Computed values

Q: What does r2SCAN+rVV10 give for the (11-20) surface of Sn3Ge4C (P3m1) (8.1 Å film)?
A: The surface formation energy is 0.79 J m⁻².

Task: estimate the r2SCAN+rVV10 result for a stannite-type Cu₂ZnSiTe₄(110) slab (terminated by half a plane of Cu₂Te₂ over ZnSiTe₂).
Answer: surface formation energy 0.69 J m⁻²

Q: What does HSE12s give for the (001) surface of Ca2AgGaN (P21/m) (7.4 Å film) (remark: doubtful: it includes the strain energy of another functional's geometry)?
A: The surface formation energy is 0.54 J m⁻².

Q: What does r2SCAN give for a HfNiGa(112̄0) slab (P6̄2m) (no spin)?
A: The surface formation energy is 2.22 J m⁻².

Task: estimate the r2SCAN+rVV10 result for a Zr₇As₈(100) slab (Fm3̄m).
Answer: surface formation energy 0.91 J m⁻²

Q: What does r2SCAN+U give for the (11-3) surface of HfTi3O8 (P2/c)?
A: The surface formation energy is 1.13 J m⁻².

Q: What does r2SCAN give for a D019 Co₃Pt(0001) slab (P6₃/mmc)?
A: The surface formation energy is 2.10 J m⁻².

Task: estimate the r2SCAN result for an ilmenite-type CdGeO₃(0001) slab (terminated by Cd over 3 O).
Answer: surface formation energy 0.74 J m⁻²

Q: What does r2SCAN give for the (100) surface of MoMnFe (P4122)?
A: The surface formation energy is 2.39 J m⁻².

Task: estimate the PBEsol result for the (001) surface of Mn2B5 (C2/m) (no spin).
Answer: surface formation energy 2.82 J m⁻²

Q: What does r2SCAN give for a Zr₃FeN(130) slab (Cmcm)?
A: The surface formation energy is 1.77 J m⁻².

Task: estimate the r2SCAN+rVV10 result for a CuSn₂Sb₃(010) slab (Cc) (terminated by Sn over Sb).
Answer: surface formation energy 0.78 J m⁻²